| Crystal | Space group | Theory | Net magnetic moment [μB/formula unit] |
|---|---|---|---|
| Cs5K19Te12 | P-62m | HSEsol | 0.00 |